Calculated properties

Lu11Y5O24 in P1 was studied in r²SCAN, where its elastic stiffness C11 equals 264 GPa, its elastic stiffness C12 equals 106 GPa, its elastic stiffness C13 equals 105 GPa, its elastic stiffness C22 equals 258 GPa, its elastic stiffness C23 equals 111 GPa and its elastic stiffness C33 equals 259 GPa.
Nd(NO3)(SO4)·3H2O in P21/m was studied in r2SCAN+rVV10, where its elastic stiffness C11 equals 44.1 GPa, its elastic stiffness C12 equals 29.7 GPa, its elastic stiffness C13 equals 21.2 GPa, its elastic stiffness C22 equals 124 GPa, its elastic stiffness C23 equals 40.0 GPa and its elastic stiffness C33 equals 65.2 GPa.
Li3PS4 in Pmn21 was studied in r²SCAN, where its elastic stiffness C11 equals 47.4 GPa, its elastic stiffness C12 equals 27.4 GPa, its elastic stiffness C13 equals 22.8 GPa, its elastic stiffness C22 equals 52.3 GPa, its elastic stiffness C23 equals 21.5 GPa and its elastic stiffness C33 equals 59.9 GPa.
Ba6Pd2Ge in Fmmm was studied in r2SCAN+rVV10, where its elastic stiffness C44 equals 4.7 GPa, its elastic stiffness C55 equals 17.8 GPa and its elastic stiffness C66 equals 4.5 GPa.
Sr3Al2As4 (strontium aluminum arsenide) in C2/c was studied in r2SCAN+rVV10, where its elastic stiffness C44 equals 27.8 GPa, its elastic stiffness C55 equals 27.0 GPa, its elastic stiffness C66 equals 33.7 GPa, its elastic stiffness C15 equals -4.7 GPa, its elastic stiffness C25 equals -1.2 GPa and its elastic stiffness C35 equals 11.7 GPa.
Within r²SCAN, CsRbBeF4 (cesium rubidium beryllium fluoride) in P21/m is found to have an elastic stiffness C46 of -2.4 GPa.
Within r²SCAN, Sr2Pd3PtGa4 in P-4m2 is found to have an elastic stiffness C11 of 128 GPa, an elastic stiffness C12 of 54.8 GPa, an elastic stiffness C13 of 84.3 GPa, an elastic stiffness C33 of 110 GPa, an elastic stiffness C44 of 32.0 GPa and an elastic stiffness C66 of 3.3 GPa.
CeNi4Si (cerium nickel silicide) in Cmmm was studied in r²SCAN, where its elastic stiffness C11 equals 251 GPa, its elastic stiffness C12 equals 114 GPa, its elastic stiffness C13 equals 123 GPa, its elastic stiffness C22 equals 250 GPa, its elastic stiffness C23 equals 129 GPa and its elastic stiffness C33 equals 293 GPa.
LaRuSi2 (lanthanum ruthenium silicide) in P21/m was studied in r²SCAN, where its elastic stiffness C44 equals 65.4 GPa, its elastic stiffness C55 equals 64.5 GPa, its elastic stiffness C66 equals 77.4 GPa, its elastic stiffness C15 equals -14.2 GPa, its elastic stiffness C25 equals 22.0 GPa and its elastic stiffness C35 equals -18.5 GPa.
Ba3Rh4Sn4 intermetallic in I-43m was studied in r²SCAN, where its elastic stiffness C11 equals 121 GPa, its elastic stiffness C12 equals 54.2 GPa and its elastic stiffness C44 equals 33.9 GPa.
Within r²SCAN, Co3Ru intermetallic in P-6m2 is found to have an elastic stiffness C11 of 407 GPa, an elastic stiffness C12 of 181 GPa, an elastic stiffness C13 of 140 GPa, an elastic stiffness C33 of 436 GPa and an elastic stiffness C44 of 96.3 GPa.
Ti3Pd4In2 in C2/m was studied in r²SCAN, where its elastic stiffness C44 equals 41.2 GPa, its elastic stiffness C55 equals 33.9 GPa, its elastic stiffness C66 equals 68.7 GPa, its elastic stiffness C15 equals 36.0 GPa, its elastic stiffness C25 equals -34.1 GPa and its elastic stiffness C35 equals -9.6 GPa.